trigonal Sc3Ir2Cu [P-3m1] / r²SCAN / conventional cell volume (Z = 1): 100.0 Å³ / volume per atom: 16.67 Å³
indium nitride / PET-MAD-S 1.6 (machine-learned potential) / unit cell volume (4 atoms): 62.18 Å³
monoclinic In3GaN4 [Pc] / GFN1-xTB (tight binding) / unit cell volume (16 atoms): 257.5 Å³ / volume per atom: 16.09 Å³
Sr2CuO3 [Immm] / PET-MAD-S 1.6 (machine-learned potential) / cell volume: 173.5 Å³ / number of formula units Z: 2 / volume per atom: 14.46 Å³